compound  symmetry  theory  result
VAuAl  P4/nmm  DFT (r2SCAN)  unit-cell volume (Z = 2) 92.04 Å³; volume per atom 15.34 Å³
Hf2Ir2Zn  P4/mbm  DFT (r2SCAN)  unit-cell volume (10 atoms) 179.3 Å³
Pd2AgAuZn  Cmcm  r2SCAN+SOC  unit-cell volume (20 atoms) 308.7 Å³
SiWO<sub>5</sub>  I4mm, tetragonal  MACE-MPA-0 (machine-learned potential)  unit-cell volume 214.2 Å³; number of atoms in the cell 14
Ag<sub>2</sub>Au<sub>4</sub>Ga<sub>3</sub>Al<sub>3</sub>O<sub>12</sub>  Pc, monoclinic  hybrid DFT (HSE06)  unit-cell volume 675.8 Å³; number of formula units Z 2
Ba<sub>2</sub>TiS<sub>2</sub>Te<sub>2</sub>  I4/mmm, tetragonal  DFT (r2SCAN)  unit-cell volume (Z = 2) 415.4 Å³; volume per atom 29.67 Å³
CuHg<sub>8</sub>Cd<sub>7</sub>O<sub>16</sub>  C2/m, monoclinic  hybrid DFT (HSE06)  unit-cell volume (64 atoms) 1035 Å³; volume per atom 16.17 Å³
Fe<sub>9</sub>O<sub>14</sub>  P2<sub>1</sub>/c, monoclinic  r2SCAN+U  unit-cell volume (46 atoms) 465.5 Å³
ordered Mg<sub>0.5</sub>Zn<sub>0.5</sub>Te  P3m1, trigonal  DFT-PBEsol  unit-cell volume (4 atoms) 122.4 Å³; volume per atom 30.61 Å³
ordered Zr<sub>0.75</sub>Ti<sub>0.25</sub>O<sub>2</sub>  I-42m, tetragonal  PET-MAD-S 1.6 (machine-learned potential)  unit-cell volume (24 atoms) 265.6 Å³
InGaAl3P5  R3m  DFT (r2SCAN)  unit-cell volume (hexagonal axes) 642.8 Å³; number of formula units Z 3
bcc V  -  DFT (r2SCAN)  unit-cell volume (2 atoms) 26.97 Å³; volume per atom 13.49 Å³